According to r2SCAN+U, Li6CuB4O10 (space group P1, triclinic) has a shortest B–O distance of 1.34 Å, a shortest Li–O distance of 1.85 Å and a shortest Cu–O distance of 1.89 Å.
According to r2SCAN+rVV10, Ba3NCl3 (space group C2/m) has a shortest Ba–N distance of 2.36 Å and a shortest Ba–Cl distance of 3.07 Å.